First-principles data

When ZrTeS (P63mc) is calculated with r2SCAN+rVV10, the lightness in the CIE L*a*b* color space is 68, the CIE a* is 9, the CIELAB b* is 16 and the CIE 1976 a,b chroma is 18.

We ran DFT (r2SCAN) on SrAl₂H₂ (P-3m1) and found that its lightness in the CIE L*a*b* color space is 71, its CIE a* is 2, its CIELAB b* is -3 and its CIE 1976 a,b chroma is 4.

We ran DFT (r2SCAN) on Pt₆AuIn (P4/mmm) and found that its lightness in the CIE L*a*b* color space is 85, its CIE a* is -2, its CIELAB b* is 5 and its CIE 1976 a,b chroma is 6.

We ran DFT (r2SCAN) on Sc₅Rh₆Sn (Immm) and found that its lightness in the CIE L*a*b* color space is 71, its CIE a* is 6, its CIELAB b* is 12 and its CIE 1976 a,b chroma is 13.

We ran DFT (r2SCAN) on Zr₃Pd₂Ga₄ (C2/m) and found that its lightness in the CIE L*a*b* color space is 76, its CIE a* is 0.00, its CIELAB b* is 2 and its CIE 1976 a,b chroma is 2.

When Hf₃ZrAl₂ (Fmm2) is calculated with DFT (r2SCAN), the lightness in the CIE L*a*b* color space is 76, the CIE a* is -4, the CIELAB b* is -1 and the CIE 1976 a,b chroma is 4.

When SnBiAsS (Pmm2) is calculated with r2SCAN+rVV10, the lightness in the CIE L*a*b* color space is 85, the CIE a* is -2, the CIELAB b* is 0.00 and the CIE 1976 a,b chroma is 2.

We ran DFT (r2SCAN) on Ni₆PdAl (P4/mmm) and found that its lightness in the CIE L*a*b* color space is 85, its CIE a* is 0.00, its CIELAB b* is 3 and its CIE 1976 a,b chroma is 3.

We ran DFT (r2SCAN) on Ca₃Au₅ (P-62m) and found that its lightness in the CIE L*a*b* color space is 79, its CIE a* is -2, its CIELAB b* is 2 and its CIE 1976 a,b chroma is 2.

We ran DFT (r2SCAN) on Zr₃Rh₂IrGa₃ (P-62m) and found that its lightness in the CIE L*a*b* color space is 78, its CIE a* is -4, its CIELAB b* is 1 and its CIE 1976 a,b chroma is 4.

When thorium diarsenide (Pnma) is calculated with DFT (r2SCAN), the lightness in the CIE L*a*b* color space is 77, the CIE a* is -4, the CIELAB b* is 0.00 and the CIE 1976 a,b chroma is 4.

We ran DFT (r2SCAN) on Hf₅NbC₅ (C2/m) and found that its lightness in the CIE L*a*b* color space is 74, its CIE a* is 2, its CIELAB b* is 5 and its CIE 1976 a,b chroma is 5.

We ran DFT (r2SCAN) on Ta₃Nb₃Sb₂ (Pmm2) and found that its lightness in the CIE L*a*b* color space is 79, its CIE a* is -2, its CIELAB b* is -1 and its CIE 1976 a,b chroma is 2.

We ran DFT (r2SCAN) on InNbSeS (P3m1) and found that its lightness in the CIE L*a*b* color space is 68, its CIE a* is 4, its CIELAB b* is -4 and its CIE 1976 a,b chroma is 6.

When Ta₂Rh₃Ir₃ (Pmmm) is calculated with DFT (r2SCAN), the lightness in the CIE L*a*b* color space is 82, the CIE a* is -3, the CIELAB b* is 0.00 and the CIE 1976 a,b chroma is 3.

When Sr₄CaTa₃O₁₂ (Im-3m) is calculated with DFT (r2SCAN), the lightness in the CIE L*a*b* color space is 33, the CIE a* is 3, the CIELAB b* is -8 and the CIE 1976 a,b chroma is 9.

When YRh₂Si₂ (I4/mmm) is calculated with DFT (r2SCAN), the lightness in the CIE L*a*b* color space is 79, the CIE a* is -5, the CIELAB b* is 14 and the CIE 1976 a,b chroma is 15.

When Sc₄RuCu₂ (R-3m) is calculated with DFT (r2SCAN), the lightness in the CIE L*a*b* color space is 73, the CIE a* is 0.00, the CIELAB b* is -2 and the CIE 1976 a,b chroma is 2.

When La3PSe2 (C2/c) is calculated with r2SCAN+rVV10, the lightness in the CIE L*a*b* color space is 46, the CIE a* is -12, the CIELAB b* is -13 and the CIE 1976 a,b chroma is 18.

We ran DFT (r2SCAN) on Zr₅Si₂As (I4/mcm) and found that its lightness in the CIE L*a*b* color space is 74, its CIE a* is 1, its CIELAB b* is 0.00 and its CIE 1976 a,b chroma is 1.

We ran DFT (r2SCAN) on NdIrGe2 (Immm) and found that its lightness in the CIE L*a*b* color space is 71, its CIE a* is 1, its CIELAB b* is -1 and its CIE 1976 a,b chroma is 2.

When TiRh₄Zn₂Ge (P4/mmm) is calculated with DFT (r2SCAN), the lightness in the CIE L*a*b* color space is 77, the CIE a* is -1, the CIELAB b* is -2 and the CIE 1976 a,b chroma is 2.

When La₂MgAg₃Al₄ (P-4m2) is calculated with DFT (r2SCAN), the lightness in the CIE L*a*b* color space is 78, the CIE a* is 3, the CIELAB b* is 0.00 and the CIE 1976 a,b chroma is 3.

When NiPt₂Au (R-3m) is calculated with DFT (r2SCAN), the lightness in the CIE L*a*b* color space is 85, the CIE a* is 0.00, the CIELAB b* is 6 and the CIE 1976 a,b chroma is 6.

When Th2IrBr2 (R-3m) is calculated with r2SCAN+rVV10, the lightness in the CIE L*a*b* color space is 55, the CIE a* is 1, the CIELAB b* is -5 and the CIE 1976 a,b chroma is 5.

When RhIr₄Al₅ (P4/mmm) is calculated with DFT (r2SCAN), the lightness in the CIE L*a*b* color space is 72, the CIE a* is 1, the CIELAB b* is 5 and the CIE 1976 a,b chroma is 5.

We ran r2SCAN+rVV10 on Y5BiTe4 (Immm) and found that its lightness in the CIE L*a*b* color space is 52, its CIE a* is -1, its CIELAB b* is -8 and its CIE 1976 a,b chroma is 8.

When CaAuZn₂Al (Imm2) is calculated with DFT (r2SCAN), the lightness in the CIE L*a*b* color space is 88, the CIE a* is -5, the CIELAB b* is 13 and the CIE 1976 a,b chroma is 14.

We ran DFT (r2SCAN) on Ba2RhPt3As4 (P-4m2) and found that its lightness in the CIE L*a*b* color space is 71, its CIE a* is 4, its CIELAB b* is 9 and its CIE 1976 a,b chroma is 10.

When LiHfAu (P4/nmm) is calculated with DFT (r2SCAN), the lightness in the CIE L*a*b* color space is 77, the CIE a* is 1, the CIELAB b* is -7 and the CIE 1976 a,b chroma is 7.

When ZrPd₁₅Sn₄ (P4/mmm) is calculated with DFT (r2SCAN), the lightness in the CIE L*a*b* color space is 84, the CIE a* is 0.00, the CIELAB b* is 3 and the CIE 1976 a,b chroma is 3.

We ran DFT (r2SCAN) on Zr5Sn3S (P63/mcm) and found that its lightness in the CIE L*a*b* color space is 74, its CIE a* is 3, its CIELAB b* is 2 and its CIE 1976 a,b chroma is 3.